DFT results

crystal & symmetry & method & result \\
\hline
CdHgZn3Se5 & Imm2 & PET-OMAD-S (machine-learned potential) & conventional cell volume (20 atoms) 493.1 Å³; volume per atom 24.66 Å³ \\
K4Zr3Se6 & R-3m, No. 166 & r²SCAN+rVV10 & conventional cell volume (hexagonal axes, Z = 3) 1069 Å³ \\
C54-titanium disilicide & - & DFT-PBE & unit-cell volume 340.3 Å³; number of atoms in the cell 24 \\
Sr9PN5 & Cm, No. 8 & DFT-HSE06 & cell volume V 698.8 Å³; number of atoms in the cell 30 \\
PbSi5C2 & Amm2, No. 38 & rSCAN & unit cell volume 263.6 Å³; number of atoms in the cell 16 \\
Ni2InAuSn2 & P-4m2, No. 115 & SevenNet-l3i5 (machine-learned potential) & cell volume V (6 atoms) 116.6 Å³ \\
Zr2TaC2 & P-3m1, No. 164 & DFT-r2SCAN & volume of the unit cell (5 atoms) 72.90 Å³ \\
HfSSe & P-3m1 & r²SCAN+D3(BJ) & volume of the conventional unit cell 141.6 Å³; number of formula units Z 2 \\
SnGeSiO6 & P2, No. 3 & DFT-PBE & unit cell volume 160.1 Å³; number of formula units Z 1 \\
In4SbP3 & Cm, No. 8 & r²SCAN+D4 & conventional cell volume 442.4 Å³; number of formula units Z 2 \\
In3AlGa2N6 & P31m, No. 157 & DFT-PBE & cell volume (12 atoms) 164.2 Å³ \\
Y2N & P-3m1, No. 164 & optB88-vdW & unit cell volume 63.01 Å³; number of atoms in the cell 3 \\